Sc₃As₂S (P3̄m1, No. 164); GGA-PBEsol; density of states within about 0.2 eV of the Fermi level: 0.298 states/eV per atom; shear modulus (Hill average): 63.24 GPa; Young's modulus (Hill average): 155.6 GPa; elastic constant C11: 174.3 GPa; elastic constant C12: 48.50 GPa; elastic constant C13: 65.14 GPa
In2GaTe2S (P4mm); TM; density of states within about 0.2 eV of the Fermi level: 0.375 states/eV per atom
Au₂Nb(001) slab (I4/mmm, No. 139), slab thickness = 18.1 Å; r2SCAN+SOC; density of states within about 0.2 eV of the Fermi level: 0.691 states/eV per atom
WN (Pm-3m), -2% biaxial strain in the (001) plane; LAK; density of states within about 0.2 eV of the Fermi level: 0.230 states/eV per atom; energy relative to the unstrained cell: 28.21 meV/atom; mean in-plane stress, positive in tension: -19.57 GPa
Mn₂CaNP(100) slab (Cmcm, No. 63), slab thickness = 5.3 Å; r2SCAN meta-GGA; density of states within about 0.2 eV of the Fermi level: 0.433 states/eV per atom; spin polarisation near the Fermi level: 25.35 %; largest spin moment on one atom: 2.941 μB
Bi₂Pb₅OSe (P4/mmm, No. 123); GGA-PBEsol; density of states within about 0.2 eV of the Fermi level: 0.240 states/eV per atom; shear modulus (Hill average): 17.48 GPa; Young's modulus (Hill average): 47.14 GPa; elastic constant C11: 86.11 GPa; elastic constant C12: 30.95 GPa; elastic constant C13: 31.98 GPa
In₂Cu₃Zr₂ (R3̄m, No. 166), constrained to the Zr₂Ir₃In₂ lattice; GGA-PBEsol; density of states within about 0.2 eV of the Fermi level: 0.668 states/eV per atom
ZrGaZn2 (I4/mmm), on the lattice of ZrGaAl2; HSE06 hybrid DFT; density of states within about 0.2 eV of the Fermi level: 0.641 states/eV per atom; mean Fermi velocity: 5.230 10⁵ m/s
MoTiNbS₆ (P3m1, No. 156); rVV10 (remark: doubtful: the average over energy may be far from the value at the Fermi level itself, and can even change the other way); density of states within about 0.2 eV of the Fermi level: 0.508 states/eV per atom
Ni₃Si (Pm3̄m, No. 221); HISS; density of states within about 0.2 eV of the Fermi level: 0.327 states/eV per atom; mean Fermi velocity: 2.089 10⁵ m/s
Y5IrZn4 (P4/mmm), (110) surface, 4.9 Å film; r2SCAN+SOC; density of states within about 0.2 eV of the Fermi level: 0.987 states/eV per atom
Cu₇Ag₃ (P4/mmm, No. 123); HSE06 hybrid DFT; density of states within about 0.2 eV of the Fermi level: 0.249 states/eV per atom
AlMn (Pm3̄m, No. 221), uniaxial [111] strain of +1.5%; TM; density of states within about 0.2 eV of the Fermi level: 0.973 states/eV per atom; mean Fermi velocity: 2.749 10⁵ m/s; spin polarisation near the Fermi level: -81.48 %; largest spin moment on one atom: 1.908 μB; energy relative to the unstrained cell: 1.901 meV/atom; uniaxial stress, positive in tension: 4.490 GPa [experiment: unstrained AlMn (τ, P4/mmm): ordered moment = 1.94 μB (for Mn)]
SnGe (R3̄m, No. 166), P = 1 GPa; GGA-PBEsol; density of states within about 0.2 eV of the Fermi level: 0.178 states/eV per atom; mean Fermi velocity: 5.164 10⁵ m/s
GaInNSb (P3m1, No. 156), P = 12 GPa; v2-sregTM; density of states within about 0.2 eV of the Fermi level: 0.273 states/eV per atom
SnAg₅ (Amm2, No. 38); rMS-RPBEl; density of states within about 0.2 eV of the Fermi level: 0.275 states/eV per atom
La2ScZrP4 (P2/m); GGA-PBEsol; density of states within about 0.2 eV of the Fermi level: 0.250 states/eV per atom; shear modulus (Hill average): 59.23 GPa; Young's modulus (Hill average): 148.2 GPa; Poisson's ratio (Hill average): 0.251; longitudinal speed of sound in a polycrystal: 5.905 km/s; transverse speed of sound in a polycrystal: 3.405 km/s
InAg₂Ca (Fm3̄m, No. 225), P = 3 GPa; HSE06 hybrid DFT; density of states within about 0.2 eV of the Fermi level: 0.364 states/eV per atom; mean Fermi velocity: 9.335 10⁵ m/s
Ti₂LaGe₄ (I4/mmm, No. 139); SOGGA; density of states within about 0.2 eV of the Fermi level: 0.452 states/eV per atom
Cr₄BC (I422, No. 97), +1.6% biaxial strain in (001), no Poisson relaxation; GGA-PBEsol; density of states within about 0.2 eV of the Fermi level: 0.881 states/eV per atom; energy relative to the unstrained cell: 10.77 meV/atom; mean in-plane stress, positive in tension: 11.76 GPa
PtFe₂Mn (R3̄m, No. 166), constrained to the MnFe₂Ni lattice; GGA-PBEsol; density of states within about 0.2 eV of the Fermi level: 1.273 states/eV per atom; mean Fermi velocity: 3.397 10⁵ m/s; spin polarisation near the Fermi level: -2.04 %; largest spin moment on one atom: 0.329 μB
Ru2Ni (P-62m); vdW-DF2; density of states within about 0.2 eV of the Fermi level: 1.362 states/eV per atom
Mg₂Ti₃ (R3̄m, No. 166); GGA-PBEsol; density of states within about 0.2 eV of the Fermi level: 1.285 states/eV per atom; spin polarisation near the Fermi level: -1.33 %; elastic constant C11: 128.8 GPa; elastic constant C12: 59.34 GPa; elastic constant C13: 47.73 GPa; elastic constant C33: 138.2 GPa
alpha-Ta2C (P-3m1), -1.5% biaxial strain in the (10-10) plane; GGA-PBEsol; density of states within about 0.2 eV of the Fermi level: 0.248 states/eV per atom; energy relative to the unstrained cell: 10.83 meV/atom; mean in-plane stress, positive in tension: -8.493 GPa
Pd₂Co₅ (C2/m, No. 12), constrained to the Co₅Ni₂ lattice; N12; density of states within about 0.2 eV of the Fermi level: 0.930 states/eV per atom; spin polarisation near the Fermi level: -66.37 %; largest spin moment on one atom: 1.566 μB
MoCo3Si5 (P3m1), on the lattice of MoPt3Si5; r2SCAN+rVV10 (remark: doubtful: a control may not isolate what it is meant to, or may not be quite as described); density of states within about 0.2 eV of the Fermi level: 0.429 states/eV per atom
Ni₂ZrMg(010) slab (Amm2, No. 38), slab thickness = 10.1 Å; r2SCAN meta-GGA; density of states within about 0.2 eV of the Fermi level: 0.729 states/eV per atom
PtTi₂Si₂ (Immm, No. 71); AM05; density of states within about 0.2 eV of the Fermi level: 0.685 states/eV per atom
Ag₃ZrY₂ (P3̄m1, No. 164), constrained to the Y₂ZrRh₃ lattice; N12; density of states within about 0.2 eV of the Fermi level: 1.065 states/eV per atom
Al₂Ta (P6₄22, No. 181); r2SCAN meta-GGA; density of states within about 0.2 eV of the Fermi level: 0.580 states/eV per atom
LuAg2In (Fm-3m); SCAN; density of states within about 0.2 eV of the Fermi level: 0.313 states/eV per atom; mean Fermi velocity: 8.127 10⁵ m/s
BaPd2Sn2 (C2/m), +1.6% uniaxial strain along [100]; r2SCAN meta-GGA; density of states within about 0.2 eV of the Fermi level: 0.516 states/eV per atom; energy relative to the unstrained cell: 0.821 meV/atom; uniaxial stress, positive in tension: 0.721 GPa